Computed values

| Formula | Space group | Theory | Result |
|---|---|---|---|
| ordered TiGe0.25Si1.75 | P-1 | r²SCAN+rVV10 | E_form -0.55 eV per atom |
| Cs2H2As2O7 | C2/c | r2SCAN meta-GGA | magnitude of CQ(H) 0.146 MHz; highest H NQR frequency 0.117 MHz; principal component of the electric field gradient at the arsenic site -13.5 ×10²¹ V/m²; asymmetry parameter of the electric field gradient at As 0.98; magnitude of CQ(As) 102 MHz; highest As NQR frequency 58.5 MHz |